Simulation summary

## HfScY2N4 (space group P2/m)
r²SCAN results
colour CIELAB (L*): 35
colour CIELAB (a*): -5
colour CIELAB (b*): -29
colour CIELAB (C*): 29

## IrAc2Br (space group R-3m)
r2SCAN+rVV10 results
colour CIELAB (L*): 60
colour CIELAB (a*): 2
colour CIELAB (b*): -2
colour CIELAB (C*): 3